Calculated properties

r²SCAN gives rhombohedral Sc4Co2Pt (space group R-3m, no. 166) a net magnetic moment of 0.00 μB per formula unit.
rev-vdW-DF2 gives rhombohedral In2Sb2Te3 (space group R-3m, no. 166) a total magnetic moment per formula unit of 0.00 μB.
r²SCAN gives hexagonal Ta36AuSi17C18 (space group P-6m2, no. 187) a net magnetic moment of 0.00 μB per formula unit.
r²SCAN+rVV10 gives triclinic Cs2S3O10 (space group P-1, no. 2) a net moment per formula unit of 0.00 μB.
r²SCAN+rVV10 predicts that NdInO3 (space group P63cm) (remark: 4f moments left out) has a total spin moment of 0.00 μB per formula unit.
GGA-PBEsol gives trigonal CrMnP2 (space group P-3m1, no. 164) (remark: another spin order may be lower) a total magnetic moment of 1.30 μB per formula unit.
LDA gives rhombohedral RhCo (space group R-3m, no. 166) (remark: another spin order may be lower) a net magnetic moment of 2.03 μB/formula unit.
r²SCAN+rVV10 predicts that rhombohedral Li3Sc5Te8 (space group R-3m, no. 166) has a total spin moment per formula unit of 0.00 μB.
GGA-PBE gives rhombohedral NaCeS2 (space group R-3m, no. 166) a total spin moment per formula unit of 1.0 μB.
r²SCAN predicts that CoNi5 (space group P-62m) has a total magnetic moment of 5.47 μB/formula unit.
r²SCAN predicts that cubic Tb7P2S6 (space group Fm-3m, no. 225) (remark: 4f moments left out) has a net magnetic moment of 0.00 μB per formula unit.
HSE predicts that orthorhombic TiVO4 (space group Cmmm, no. 65) has a total spin moment per formula unit of 1.00 μB.
GGA-PBEsol predicts that tetragonal Fe2CoPd2 (space group I4mm, no. 107) (remark: another spin order may be lower) has a total magnetic moment of 8.15 μB/formula unit.
r²SCAN predicts that monoclinic Cu2ZnO4 (space group P2/c, no. 13) has a total magnetic moment per formula unit of 0.00 μB.
r²SCAN gives cubic CuCoMn4S8 (space group F-43m, no. 216) a net magnetic moment of 12.00 μB per formula unit.
r²SCAN predicts that orthorhombic Ra2Sn (space group Pnma, no. 62) has a magnetic moment per formula unit of 0.00 μB.
r²SCAN gives ThFe3 (space group R-3m) a net magnetic moment of 6.16 μB per formula unit.
r²SCAN gives tetragonal Mn5Ni4Zn3O16 (space group P-4m2, no. 115) (remark: another spin order may be lower) a total magnetic moment per formula unit of 25.00 μB.
AM05+U predicts that tetragonal Ba2MnCrO6 (space group P4/mmm, no. 123) (remark: not the ground state) has a total spin moment of 5.00 μB per formula unit.
HSE predicts that Au2MnF6 (space group C2/m) (remark: another spin order may be lower) has a magnetic moment of 3.00 μB/formula unit.
GGA-PBE predicts that LaPt3B (space group Pm-3m) has a magnetic moment per formula unit of 0.00 μB.
r²SCAN gives cubic Mn3Co20B6 (space group Fm-3m, no. 225) a net magnetic moment of 37.58 μB per formula unit.
r²SCAN predicts that trigonal BaMoWO6 (space group P-31m, no. 162) (remark: doubtful: a missing or small moment may come from starting with too little spin, or none; another spin order may be lower) has a magnetic moment of 1.18 μB/formula unit.
r²SCAN+rVV10 predicts that tetragonal YBi2O4Br (space group P4/mmm, no. 123) has a magnetic moment of 0.00 μB/formula unit.